Calculated properties

cubic ScMoFe4 [F-43m, cubic] by r2SCAN meta-GGA → total spin moment 8.27 μB per formula unit
AcFeN2 [P3121] by r²SCAN+rVV10 → total spin moment 0.00 μB per formula unit
orthorhombic CoTe3 [Pnnm, orthorhombic] by r²SCAN+rVV10 → magnetic moment per formula unit 0.00 μB
rhombohedral SnSb2Br2 [R-3m, rhombohedral] by rev-vdW-DF2 → magnetic moment 0.00 μB/formula unit
rhombohedral Mg5Zn3Se16 [R-3, rhombohedral] by r²SCAN+rVV10 → total spin moment per formula unit 0.00 μB
tetragonal ScTiAs [I4/mmm, tetragonal] by r2SCAN meta-GGA → net magnetic moment 0.00 μB/formula unit
Li5Ga11Sb6SiSe12 [P1] by r²SCAN+rVV10 → magnetic moment 0.00 μB per formula unit
tetragonal Mn2B [I4/mcm, tetragonal] by rev-vdW-DF2 (remark: in its own antiferromagnetic order) → magnetic moment 0.00 μB/formula unit